{"compound": "Ru4NiCu5", "space_group": "P3m1", "method": "MACE-MPA-0 (machine-learned potential)", "unit cell volume [Å³]": 128.1, "number of formula units Z": 1, "volume per atom [Å³]": 12.81}
{"compound": "C15H19ClN2Pd", "space_group": "P-1, triclinic", "method": "r2SCAN+rVV10", "unit cell volume (76 atoms) [Å³]": 717.4, "volume per atom [Å³]": 9.440}